According to PBEsol, YAu3Ga2 (No. 12) has a unit-cell volume (24 atoms) of 442.7 Å³ and a volume per atom of 18.44 Å³. According to r2SCAN, MgZnGe2O6 (No. 146) has a unit cell volume (hexagonal axes) of 293.5 Å³ and a number of formula units Z of 3.